Simulation summary

formula; symmetry; system; functional; result
Zr3Fe(110); P4/mmm; slab thickness = 6.8 Å; PBEsol+DMFT; electronic heat capacity coefficient γ 11.060 mJ/(mol K²)
MgSnPSb; I212121; -; r2SCAN; "lowest optical phonon at the zone centre (negative if imaginary) 65.60 cm⁻¹; mean linear thermal expansion coefficient at 300 K 4.463 10⁻⁶/K; mean Grüneisen parameter at 300 K 0.504; heat capacity at constant pressure at 300 K 92.40 J/(mol K); entropy at 298.15 K 137.16 J/(mol K)"
La3Pd4Al2; C2/m; -; r2SCAN; "energy above hull 25 meV/atom; cohesive energy 4.78 eV/atom; states at Fermi level 0.64 per eV per atom; unenhanced Sommerfeld coefficient 13.50 mJ/(mol K²); density 7.36 g/cm³"
Mg2MnVN4; Pmn21; -; r2SCAN; "energy above hull 93 meV/atom; cohesive energy 4.75 eV/atom; states at Fermi level 0.17 per eV per atom; unenhanced Sommerfeld coefficient 3.20 mJ/(mol K²); density 3.72 g/cm³"
Co2Si3(0001); P-3m1; slab thickness = 9.3 Å; PBEsol+DMFT; electronic heat capacity coefficient γ 8.700 mJ/(mol K²)
W3Mo4; Fmm2; uniaxial strain ε = -1.6% along [001]; PBEsol+DMFT; electronic heat capacity coefficient γ 9.583 mJ/(mol K²)
Ni4Sn3Sb; C2/c; -; PBEsol+DMFT; electronic heat capacity coefficient γ 10.464 mJ/(mol K²)
Hf6Rh5Zn; Immm; -; r2SCAN; "energy above hull 75 meV/atom; cohesive energy 6.33 eV/atom; states at Fermi level 0.74 per eV per atom; unenhanced Sommerfeld coefficient 21.0 mJ/(mol K²); density 13.13 g/cm³; formation energy with spin-orbit coupling -0.762 eV/atom"
Ti3FePd2Al3; P-62m; -; r2SCAN; "energy above hull 53 meV/atom; cohesive energy 4.73 eV/atom; states at Fermi level 0.46 per eV per atom; unenhanced Sommerfeld coefficient 9.72 mJ/(mol K²); density 6.07 g/cm³"
Mg4CuGa; C2/c; -; r2SCAN; "energy above hull 46 meV/atom; cohesive energy 2.35 eV/atom; states at Fermi level 0.35 per eV per atom; unenhanced Sommerfeld coefficient 4.98 mJ/(mol K²); density 3.31 g/cm³"
Mg2Pd2Pt3; C2/m; -; r2SCAN; "energy above hull 51 meV/atom; cohesive energy 4.65 eV/atom; states at Fermi level 0.66 per eV per atom; unenhanced Sommerfeld coefficient 10.85 mJ/(mol K²); density 13.08 g/cm³; formation energy with spin-orbit coupling -0.541 eV/atom"
VS2; R3m; uniaxial strain ε = -2.4% along [1-100]; PBEsol+DMFT; electronic heat capacity coefficient γ 10.824 mJ/(mol K²)